| Formula | Space group | Theory | Total magnetic moment [μB/formula unit] |
|---|---|---|---|
| MnCoSi | #164 | r²SCAN+rVV10 | 2.00 |